crystal; symmetry; functional; result
Rb4Ce3BiS8; R-3m, rhombohedral; r2SCAN+rVV10; "occupied Bi 6s band centre relative to the VBM -11.17 eV; electron occupation of the 6p subshell per bismuth atom 2.1; electron occupation of the 3p subshell per sulfur atom 4.9; occupied S 3p band centre relative to the VBM -3.04 eV"
AuInS2; I-42m, tetragonal; r2SCAN+rVV10; occupied S 3p band centre relative to the VBM -2.67 eV
Cu2MnGeTe2S2; Fmm2, orthorhombic; DFT (r2SCAN); occupied S 3p band centre relative to the VBM -4.41 eV
defect chalcopyrite manganese gallium sulfide; -; DFT (r2SCAN); occupied S 3p band centre relative to the VBM -2.55 eV
Tl2V3Br8; C2/m, monoclinic; r2SCAN+U+rVV10; occupied Br 4p band centre relative to the VBM -3.14 eV
Fr2RbTlCl6; Fm-3m; r2SCAN+rVV10; occupied Cl 3p band centre relative to the VBM -0.73 eV
KLiSnSe2; C2/m, monoclinic; r2SCAN+rVV10; occupied Se 4p band centre relative to the VBM -1.92 eV
K2PaBr6; P2_1/c, monoclinic; r2SCAN+rVV10; occupied Br 4p band centre relative to the VBM -3.41 eV
KSr2AcSe4; P2/m, monoclinic; r2SCAN+rVV10; occupied Se 4p band centre relative to the VBM -1.31 eV
CsBiMgI6; P312, trigonal; r2SCAN+rVV10; occupied I 5p band centre relative to the VBM -1.11 eV
YTeCl; Pmmn, orthorhombic; r2SCAN+rVV10; occupied Cl 3p band centre relative to the VBM -4.10 eV
CuAl5Te8; P-42m; r2SCAN+rVV10; occupied Te 5p band centre relative to the VBM -3.04 eV
MgGaBi; F-43m, cubic; r2SCAN+rVV10; occupied Bi 6p band centre relative to the VBM -2.36 eV
In(SH)S; Pmn21; DFT (r2SCAN); occupied S 3p band centre relative to the VBM -2.28 eV
CsPuBr2Cl6; P-1; r2SCAN+U; "occupied Br 4p band centre relative to the VBM -1.77 eV; electron occupation of the 3p subshell per chlorine atom 5.3; occupied Cl 3p band centre relative to the VBM -1.81 eV"
TlAuS; Pmma, orthorhombic; r2SCAN+rVV10; occupied S 3p band centre relative to the VBM -3.12 eV